Computed values

Compound; Space group; Case; expt.; Method; Remark; Result
Rh₂La₃Ge₄; C2/m; -; -; DFT (r2SCAN); -; "energy above hull 32 meV/atom; cohesive energy 5.19 eV/atom; states at Fermi level 0.60 per eV per atom; unenhanced Sommerfeld coefficient 12.87 mJ/(mol K²); density 7.36 g/cm³"
ZnAgCoSc; Imm2; -; -; PBEsol+DMFT; -; electronic heat capacity coefficient γ 12.684 mJ/(mol K²)
Ti2SSeTe2; P3m1; -3.6% biaxial strain in the (0001) plane; -; PBEsol+DMFT; -; electronic heat capacity coefficient γ 8.292 mJ/(mol K²)
VHfSe₄; P3̄m1; 2/2 superlattice; -; PBEsol+DMFT; -; electronic heat capacity coefficient γ 27.006 mJ/(mol K²)
Rh6PtZn; C2/m; -; -; DFT (r2SCAN); -; "energy above hull 51 meV/atom; cohesive energy 5.08 eV/atom; states at Fermi level 1.09 per eV per atom; unenhanced Sommerfeld coefficient 20.48 mJ/(mol K²); density 13.14 g/cm³; formation energy with spin-orbit coupling -0.110 eV/atom"
IrFe₅; Amm2; -; -; PBEsol+DMFT; -; electronic heat capacity coefficient γ 26.766 mJ/(mol K²)
Mg2FeTeO6; P1; -; -; r2SCAN+U; -; "vibrational entropy (50 K) 6 J/(mol K); vibrational entropy (100 K) 30 J/(mol K); vibrational entropy (200 K) 98 J/(mol K); vibrational entropy (298 K) 163 J/(mol K); vibrational entropy (600 K) 310 J/(mol K); vibrational entropy (1000 K) 431 J/(mol K)"
TbCo2B2; I4/mmm; -; -; PBEsol+DMFT; not the ground state; electronic heat capacity coefficient γ 3.960 mJ/(mol K²)
YCu2; Imma; -; -; DFT (r2SCAN); -; "isochoric heat capacity (50 K) 28.5 J/(mol K); isochoric heat capacity (100 K) 55.2 J/(mol K); isochoric heat capacity (200 K) 69.0 J/(mol K); isochoric heat capacity (298 K) 72.0 J/(mol K); isochoric heat capacity (600 K) 74.1 J/(mol K); isochoric heat capacity (1000 K) 74.7 J/(mol K)"
Co7Pt; Fm-3m; -; -; PBEsol+DMFT; -; electronic heat capacity coefficient γ 112.80 mJ/(mol K²)
ZnNi₁₂Sb₃; P4/mmm; -; -; DFT (r2SCAN); -; "energy above hull 20 meV/atom; cohesive energy 4.17 eV/atom; states at Fermi level 0.63 per eV per atom; unenhanced Sommerfeld coefficient 23.8 mJ/(mol K²); density 9.68 g/cm³; formation energy with spin-orbit coupling -0.105 eV/atom"
Mo4ZnGeC2; P-6m2; -; -; DFT (r2SCAN); -; "energy above hull 106 meV/atom; cohesive energy 5.42 eV/atom; states at Fermi level 0.45 per eV per atom; unenhanced Sommerfeld coefficient 8.48 mJ/(mol K²); density 8.57 g/cm³"
chalcopyrite SnBeN₂; -; -; -; DFT (r2SCAN); -; "vibrational entropy (50 K) 2.8 J/(mol K); vibrational entropy (100 K) 11.6 J/(mol K); vibrational entropy (200 K) 32.8 J/(mol K); vibrational entropy (298 K) 54.8 J/(mol K); vibrational entropy (600 K) 109.2 J/(mol K); vibrational entropy (1000 K) 156.8 J/(mol K)"
Cu2PdSnS4; I-42m; -; -; DFT (r2SCAN); -; "energy above hull 120 meV/atom; cohesive energy 3.70 eV/atom; states at Fermi level 0.70 per eV per atom; unenhanced Sommerfeld coefficient 13.28 mJ/(mol K²); density 5.03 g/cm³; formation energy with spin-orbit coupling -0.330 eV/atom"
CuCo₆La₁₂; Im3̄; -; -; DFT (r2SCAN); -; "energy above hull 92 meV/atom; cohesive energy 4.16 eV/atom; states at Fermi level 0.90 per eV per atom; unenhanced Sommerfeld coefficient 40.1 mJ/(mol K²); density 6.70 g/cm³"
Bi₂SrO₆; P6₃/mcm; -; -; DFT (r2SCAN); -; "vibrational entropy (50 K) 23.4 J/(mol K); vibrational entropy (100 K) 66.6 J/(mol K); vibrational entropy (200 K) 146.7 J/(mol K); vibrational entropy (298 K) 212.4 J/(mol K); vibrational entropy (600 K) 351.0 J/(mol K); vibrational entropy (1000 K) 460.8 J/(mol K)"
ZnHg₃Te₄; I4̄2m; -; -; r2SCAN+rVV10, harmonic; -; "ratio of the lowest phonon gap's upper edge to its lower (1 if there is no gap) by r2SCAN 1.12; zero-point energy by r2SCAN 17.6 meV per atom; vibrational entropy at 298 K by r2SCAN 406.4 J/(mol K)"
alpha-Al₂O₃; R3̄c; -; heat capacity 79.45 J/(mol K) (α, 300 K); r2SCAN, quasi-harmonic to first order, at constant pressure, with the electrons' part, if any; -; heat capacity at constant pressure at 300 K by r2SCAN 80.0 J/(mol K)
Am₂Fr₃Cl₈; P1̄; -; -; r2SCAN+rVV10; -; "energy above hull 35 meV/atom; states at Fermi level 0.57 per eV per atom; unenhanced Sommerfeld coefficient 17.6 mJ/(mol K²); density 5.09 g/cm³; formation energy with spin-orbit coupling -2.390 eV/atom"
(100) NbTa₆ surface; C2/m; 5.1 Å thick; -; PBEsol+DMFT; -; electronic heat capacity coefficient γ 17.899 mJ/(mol K²)
Al₃WTi₂; P2/m; -; -; PBEsol+DMFT; -; electronic heat capacity coefficient γ 13.578 mJ/(mol K²)
C15 Al₂La; -; -; heat capacity 73.71 J/(mol K) (298 K); r2SCAN, quasi-harmonic to first order, at constant pressure, with the electrons' part, if any; -; heat capacity at constant pressure at 300 K by r2SCAN 72.3 J/(mol K)
AlTiRu; I4mm; -; -; PBEsol+DMFT; -; electronic heat capacity coefficient γ 17.745 mJ/(mol K²)
Al₂Ir₂Mn₂TaTi; P4̄m2; -; -; DFT (r2SCAN); -; "energy above hull 21 meV/atom; cohesive energy 5.72 eV/atom; states at Fermi level 0.05 per eV per atom; unenhanced Sommerfeld coefficient 1.04 mJ/(mol K²); density 11.69 g/cm³; formation energy with spin-orbit coupling -0.658 eV/atom"
Sc3ZrPt2; Pmc21; -; -; DFT (r2SCAN); -; "energy above hull 18 meV/atom; cohesive energy 5.85 eV/atom; states at Fermi level 0.86 per eV per atom; unenhanced Sommerfeld coefficient 12.18 mJ/(mol K²); density 8.37 g/cm³; formation energy with spin-orbit coupling -0.997 eV/atom"
CrCoSbO₆; P4₂nm; -; -; r2SCAN+U; -; "isochoric heat capacity (50 K) 9.9 J/(mol K); isochoric heat capacity (100 K) 45.0 J/(mol K); isochoric heat capacity (200 K) 115.2 J/(mol K); isochoric heat capacity (298 K) 156.6 J/(mol K); isochoric heat capacity (600 K) 203.4 J/(mol K); isochoric heat capacity (1000 K) 216.0 J/(mol K)"
AuZn in which Pd and Bi respectively replace 4 of 10 Au and 5 of 10 Zn atoms; -; -; -; DFT (r2SCAN); it fails the test of stability; "volume change on forming from the elements -5.65 %; heat of formation -0.191 eV/atom; energy above competing phases 0.081 eV/atom"
Rh₆ZrHf; P4/mmm; -; -; DFT (r2SCAN); -; "energy above hull 0.0 meV/atom; cohesive energy 6.35 eV/atom; states at Fermi level 0.76 per eV per atom; unenhanced Sommerfeld coefficient 14.32 mJ/(mol K²); density 12.2 g/cm³; formation energy with spin-orbit coupling -0.760 eV/atom"
Au₆Pd₅Mg; Immm; -; -; DFT (r2SCAN); -; "energy above hull 2 meV/atom; cohesive energy 3.82 eV/atom; states at Fermi level 0.31 per eV per atom; unenhanced Sommerfeld coefficient 8.8 mJ/(mol K²); density 14.79 g/cm³; formation energy with spin-orbit coupling -0.266 eV/atom"
BeNi₂Si; P2₁; -; -; r2SCAN, harmonic, at constant volume; -; harmonic heat capacity at 298 K by r2SCAN 82.4 J/(mol K)
PtPd₂Ca₂; C2/c; -; -; DFT (r2SCAN); -; "energy above hull 55 meV/atom; cohesive energy 4.37 eV/atom; states at Fermi level 0.32 per eV per atom; unenhanced Sommerfeld coefficient 3.80 mJ/(mol K²); density 7.90 g/cm³; formation energy with spin-orbit coupling -0.744 eV/atom"
Co3N; P6322; -; -; PBEsol+DMFT; -; electronic heat capacity coefficient γ 44.84 mJ/(mol K²)